First-principles data

Calculations on Sr₃NiRu₂O₉ (#164) with r2SCAN+U yield an electrons per atom (filled shells, Ni 3d) of 8.1, a band centre from the valence band top (filled shells, Ni 3d) of -3.38 eV, an electrons per atom (filled shells, Ru 4d) of 5.6, a band centre from the valence band top (filled shells, Ru 4d) of -4.52 eV, an electrons per atom (filled shells, O 2p) of 5.1 and a band centre from the valence band top (filled shells, O 2p) of -3.09 eV.
Calculations on La₂PtZn₃ (#25) with DFT-r2SCAN yield an electrons per atom (filled shells, Zn 3d) of 9.9 and a band centre from the Fermi level (filled shells, Zn 3d) of -7.38 eV.
Calculations on Rb₂PuO₅ (#123) with DFT-r2SCAN yield an electrons per atom (filled shells, Rb 4p) of 6.0, a band centre from the Fermi level (filled shells, Rb 4p) of -9.46 eV, an electrons per atom (filled shells, Pu 6d) of 1.7, a band centre from the Fermi level (filled shells, Pu 6d) of -3.66 eV, an electrons per atom (filled shells, Pu 5f) of 4.9 and a band centre from the Fermi level (filled shells, Pu 5f) of -2.04 eV.
With r2SCAN+U, we obtain for CoPtTeO₆ (#102) an electrons per atom (filled shells, Te 5p) of 1.3, a band centre from the valence band top (filled shells, Te 5p) of -6.70 eV, an electrons per atom (filled shells, O 2p) of 5.0 and a band centre from the valence band top (filled shells, O 2p) of -4.01 eV.
Calculations on La₃Co₇Ni₂ (#166) with DFT-r2SCAN yield an electrons per atom (filled shells, Ni 3d) of 8.9 and a band centre from the Fermi level (filled shells, Ni 3d) of -1.67 eV.
Calculations on SrO (strontia) (#221) with DFT-r2SCAN yield an electrons per atom (filled shells, O 2p) of 5.4 and a band centre from the valence band top (filled shells, O 2p) of -1.19 eV.
Calculations on Ti3Mo2Au (P4/mmm) with DFT-r2SCAN yield an electrons per atom (filled shells, Ti 3d) of 2.8, a band centre from the Fermi level (filled shells, Ti 3d) of -1.56 eV, an electrons per atom (filled shells, Mo 4d) of 5.5, a band centre from the Fermi level (filled shells, Mo 4d) of -1.72 eV, an electrons per atom (filled shells, Au 5d) of 9.6 and a band centre from the Fermi level (filled shells, Au 5d) of -5.45 eV.
With r2SCAN+U, we obtain for SrCaNi(PO₄)₂ (#2) an electrons per atom (filled shells, Ni 3d) of 8.2, a band centre from the valence band top (filled shells, Ni 3d) of -2.62 eV, an electrons per atom (filled shells, P 3p) of 1.0, a band centre from the valence band top (filled shells, P 3p) of -5.02 eV, an electrons per atom (filled shells, O 2p) of 5.1 and a band centre from the valence band top (filled shells, O 2p) of -2.77 eV.
Calculations on EuNiIn₂ (#63) with DFT-r2SCAN yield an electrons per atom (filled shells, In 5s) of 1.1, a band centre from the Fermi level (filled shells, In 5s) of -5.85 eV, an electrons per atom (filled shells, In 5p) of 2.1 and a band centre from the Fermi level (filled shells, In 5p) of -2.70 eV.
Calculations on Na₂PbPuSe₄ (#10) with r2SCAN+rVV10 yield an electrons per atom (filled shells, Pb 6s) of 1.9, a band centre from the valence band top (filled shells, Pb 6s) of -6.69 eV, an electrons per atom (filled shells, Pb 6p) of 1.6, an electrons per atom (filled shells, Pu 6d) of 2.3, an electrons per atom (filled shells, Pu 5f) of 5.1 and a band centre from the valence band top (filled shells, Pu 5f) of -1.53 eV.
With DFT-r2SCAN, we obtain for GdUIr₂ (#11) an electrons per atom (filled shells, U 5f) of 2.8, a band centre from the Fermi level (filled shells, U 5f) of -1.21 eV, an electrons per atom (filled shells, Ir 5d) of 7.9 and a band centre from the Fermi level (filled shells, Ir 5d) of -2.93 eV.
Calculations on β-GaS (P63/mmc) with r2SCAN+rVV10 yield an electrons per atom (filled shells, Ga 4s) of 1.0, a band centre from the valence band top (filled shells, Ga 4s) of -6.95 eV, an electrons per atom (filled shells, Ga 4p) of 1.8, an electrons per atom (filled shells, S 3p) of 4.5 and a band centre from the valence band top (filled shells, S 3p) of -3.43 eV.
With r2SCAN+rVV10, we obtain for HfTiS₆ (#6) an electrons per atom (filled shells, Hf 5d) of 2.8, an electrons per atom (filled shells, Ti 3d) of 2.7, a band centre from the valence band top (filled shells, Ti 3d) of -2.46 eV, an electrons per atom (filled shells, S 3p) of 4.4 and a band centre from the valence band top (filled shells, S 3p) of -3.14 eV.
Calculations on BaYZn₃GaO₇ (#186) with DFT-r2SCAN yield an electrons per atom (filled shells, Ga 4s) of 0.5, a band centre from the valence band top (filled shells, Ga 4s) of -5.74 eV, an electrons per atom (filled shells, Ga 4p) of 0.8, a band centre from the valence band top (filled shells, Ga 4p) of -3.76 eV, an electrons per atom (filled shells, O 2p) of 5.2 and a band centre from the valence band top (filled shells, O 2p) of -2.34 eV.
Calculations on Fr₂(NH₃)H₂ (#8) with DFT-r2SCAN yield an electrons per atom (filled shells, N 2p) of 4.4, a band centre from the valence band top (filled shells, N 2p) of -5.55 eV, an electrons per atom (filled shells, H 1s) of 0.9 and a band centre from the valence band top (filled shells, H 1s) of -2.38 eV.
Calculations on Sc₅AgGa₄ (#123) with DFT-r2SCAN yield an electrons per atom (filled shells, Sc 3d) of 1.9, a band centre from the Fermi level (filled shells, Sc 3d) of -1.97 eV, an electrons per atom (filled shells, Ag 4d) of 9.7, a band centre from the Fermi level (filled shells, Ag 4d) of -5.34 eV, an electrons per atom (filled shells, Ga 4s) of 1.2 and a band centre from the Fermi level (filled shells, Ga 4s) of -6.77 eV.
Calculations on CuMn₃Cl₈ (#12) with r2SCAN+U+rVV10 yield an electrons per atom (filled shells, Cu 3d) of 9.4, a band centre from the valence band top (filled shells, Cu 3d) of -2.48 eV, an electrons per atom (filled shells, Mn 3d) of 5.2, a band centre from the valence band top (filled shells, Mn 3d) of -2.93 eV, an electrons per atom (filled shells, Cl 3p) of 5.6 and a band centre from the valence band top (filled shells, Cl 3p) of -2.79 eV.
Calculations on Ti₂PdCu₂Zn₂ (#166) with DFT-r2SCAN yield an electrons per atom (filled shells, Zn 3d) of 9.9 and a band centre from the Fermi level (filled shells, Zn 3d) of -7.47 eV.
With DFT-r2SCAN, we obtain for Dy₃SbO₃ (#12) an electrons per atom (filled shells, O 2p) of 4.9 and a band centre from the valence band top (filled shells, O 2p) of -5.61 eV.
Calculations on SrAu₂ZnAl (#119) with DFT-r2SCAN yield an electrons per atom (filled shells, Au 5d) of 9.7, a band centre from the Fermi level (filled shells, Au 5d) of -5.14 eV, an electrons per atom (filled shells, Zn 3d) of 10, a band centre from the Fermi level (filled shells, Zn 3d) of -7.59 eV, an electrons per atom (filled shells, Al 3p) of 2.7 and a band centre from the Fermi level (filled shells, Al 3p) of -3.18 eV.
Calculations on In3Ga (P4/mmm) with DFT-r2SCAN yield an electrons per atom (filled shells, In 5s) of 1.3, a band centre from the Fermi level (filled shells, In 5s) of -4.55 eV, an electrons per atom (filled shells, In 5p) of 1.7, a band centre from the Fermi level (filled shells, In 5p) of -3.79 eV, an electrons per atom (filled shells, Ga 4s) of 1.4 and a band centre from the Fermi level (filled shells, Ga 4s) of -4.99 eV.
With r2SCAN+rVV10, we obtain for Ba₂SrSnO (#74) an electrons per atom (filled shells, O 2p) of 5.3 and a band centre from the Fermi level (filled shells, O 2p) of -4.07 eV.
With DFT-r2SCAN, we obtain for LaMg₂TaN₄ (#31) an electrons per atom (filled shells, N 2p) of 4.4 and a band centre from the valence band top (filled shells, N 2p) of -1.80 eV.
Calculations on BaLaPt₂Zn₂ (#164) with DFT-r2SCAN yield an electrons per atom (filled shells, Pt 5d) of 9.3, a band centre from the Fermi level (filled shells, Pt 5d) of -3.13 eV, an electrons per atom (filled shells, Zn 3d) of 10 and a band centre from the Fermi level (filled shells, Zn 3d) of -7.46 eV.